AgScTe2 [P-421m] was studied in derived from AMSET without the carriers' screening of phonons (r²SCAN's bands fitted to HSE06's, with spin-orbit coupling), and from the phonons' Boltzmann equation (r²SCAN), where its figure of merit zT at 900 K and optimal electron doping, with κl scaled from its 300 K value equals 2.41. Eu₃Ge₅ (europium germanide) [No. 189] was studied in r2SCAN, where its maximum local magnetic moment equals 6.78 μ_B, its μ_0M_s equals 0.00 T, its absolute DOS spin polarization at EF equals 0.00 % and its energetic preference for ferromagnetism over the lowest-lying alternative ordering equals -10 meV per magnetic atom. Within r2SCAN, B1 Ba1 Be2 F3 O3 [No. 173] is found to have a ΔE_hull of 0.0 meV per atom, a cohesive energy Ec of 6.07 eV per atom and a ρ of 3.83 g/cc. Within r2SCAN, CrRu4Ga3 [I4/mmm] is found to have a distance between the nearest ruthenium and gallium atoms of 2.58 Å and a distance between the nearest chromium and ruthenium atoms of 2.61 Å. C13H16N2O4 [P-1] was studied in r²SCAN+rVV10, where its occupation n_2p per N atom equals 3.5 and its occupied N 2p band center relative to the valence band maximum equals -4.27 eV. Within r2SCAN, Zr6MoZn [I4/mmm] (remark: metallic, and in good metals electrons carry most of the heat) is found to have a Pugh's ductility index (B/G) of 2.34, a longitudinal speed of sound of 4.89 km/s, a speed of sound (transverse waves) of 2.55 km/s, a Debye-averaged speed of sound of 2.86 km/s, a Debye temperature (ΘD) of 309 K and a lower limit of lattice thermal conductivity of 0.73 W/(m·K). Within r²SCAN+U, CrNb₂O₆ (chromium niobium oxide) [No. 15] is found to have an E_f of -2.8 eV per atom. Within r²SCAN+rVV10, Sn(NH2)2F2 [C2/m] is found to have a bulk modulus B0 of 45 GPa.